Computed values

A S atom occupying a N lattice site (S_N) in NaPO3NH3 (monosodium phosphoramidate) (space group P6_3) was studied in hybrid DFT (HSE06), where its transition level above valence band (+1/-1) equals 4.27 eV and its transition level below conduction band (+1/-1) equals 2.79 eV.